Simulation summary

Mn on Ge's site in rutile GeO2 (P42/mnm) (in the growth that favours it most) was studied in r2SCAN with HSE06 band edges, where its defect formation energy with E_F halfway between the VBM and CBM equals -0.02 eV. The Li(Ca) defect in orthorhombic calcium difluoride (in the growth that favours it most) was studied in r2SCAN with HSE06 band edges, where its defect formation energy with E_F halfway between the VBM and CBM equals -1.63 eV. Within r2SCAN with HSE06 band edges, the Br(S) defect in PbFCl-type yttrium sulfofluoride (in the growth that favours it most) is found to have a defect formation energy with E_F halfway between the VBM and CBM of -0.79 eV. Within r2SCAN with HSE06 band edges, the V(Si) defect in β-K2SO4-type dibarium silicate (in the growth that favours it most) (remark: further charges may be stable) is found to have a defect formation energy with E_F halfway between the VBM and CBM of 1.97 eV.